formula & symmetry & system & method & remark & result \\
\hline
ordered Mg0.4Cd0.6S & Imm2 & +2% equibiaxial strain in (100) & r²SCAN & - & calculated minimum direct band gap 2.026 eV \\
Sc2RuGa & P4/mmm & - & r²SCAN & - & imaginary part of the dielectric constant due to interband transitions at 0.5 eV 27; imaginary part of the dielectric constant due to interband transitions at 0.75 eV 22; imaginary part of the dielectric constant due to interband transitions at 1 eV 23; imaginary part of the dielectric constant due to interband transitions at 1.25 eV 27; imaginary part of the dielectric constant due to interband transitions at 1.5 eV 24; imaginary part of the dielectric constant due to interband transitions at 2 eV 17 \\
C12H20Cl2N2OPt & P-1 & - & r2SCAN+rVV10 & - & m_e* at 2° from a 1.8 mₑ; effective electron mass at 22° to the [011] direction 49 mₑ \\
ErNiAl & P-62m & - & r²SCAN & - & volume per atom 17.5 Å³/atom \\
YBi2MnO6 & P1 & - & r2SCAN+U & - & E_hull 90 meV per atom; ρ 7.52 g/cm³; heat of formation with spin-orbit effects included -2.033 eV per atom \\
C23H29O4P & P1 & - & r2SCAN+rVV10 & - & elastic stiffness constant C11 18.0 GPa; elastic stiffness constant C12 7.9 GPa; elastic stiffness constant C13 6.6 GPa; elastic stiffness constant C22 16.6 GPa; elastic stiffness constant C23 7.1 GPa; elastic stiffness constant C33 17.0 GPa \\
amorphous Hf0.82Sc0.12Si0.06O1.181N0.506 & - & - & r2SCAN with HSE06's shift & a learned potential made the glass & calculated band gap energy by the Tauc method 3.720 eV; refractive index n at λ = 633 nm 2.291 \\
La2TeO6 & P21 & - & r²SCAN & - & shear modulus μ 36 GPa; E-modulus 94 GPa \\
Ag8Zn2Sn & P2/m & - & r²SCAN & - & main component V_zz of the EFG tensor at Zn 3.93 ×10²¹ V/m²; asymmetry parameter of the electric field gradient at Zn 0.74; magnitude of e²qQ/h at the Zn site 11.6 MHz; highest nuclear quadrupole resonance frequency of zinc 3.20 MHz; main component V_zz of the EFG tensor at Sn 9.58 ×10²¹ V/m²; asymmetry parameter of the electric field gradient at Sn 0.44 \\
Mg5Bi & Pmmn & - & r²SCAN & - & volume-normalised absorption cross-section of a small spherical particle in water over 400–700 nm 10 μm²/μm³; volume-normalised absorption cross-section of a small spherical particle in water over 700–1350 nm 2.2 μm²/μm³ \\
alpha-Al2O3 & - & (Si_Al–Zr_Al) defect complex & PBE0 & - & trap level E_t − E_v (2+/0) 5.79 eV; trap level E_t − E_v (0/2−) 7.76 eV \\
BaZn2SnSi & I4mm & - & r²SCAN & - & intraband plasma frequency 3.58 eV; Fermi velocity v_F (rms) 7.88 ×10⁵ m/s; product of electrical resistivity ρ and carrier mean free path λ 31.6 ×10⁻¹⁶ Ω m²; plasma frequency along the direction where it is lowest 2.77 eV; max. plasma freq. 3.93 eV; resistivity scaling figure of merit ρλ for the best axis 27.3 ×10⁻¹⁶ Ω m² \\
DySbTe3 & R3m & - & HSE06+D3 & - & heat of formation -0.86 eV per atom \\
TiNbCu2Sn4 & P4mm & - & r²SCAN & - & density of electronic states at ε_F 0.30 per eV per atom \\
ordered Ba0.5Sr0.5Cu2Si & P-6m2 & - & r²SCAN & - & volume per atom 20.4 Å³/atom \\
Na3SiTe3 & P21/c & - & r2SCAN+rVV10 & - & shortest Si–Si bond length 2.36 Å; nearest-neighbour Si–Te distance 2.51 Å; nearest-neighbour Na–Te distance 3.06 Å \\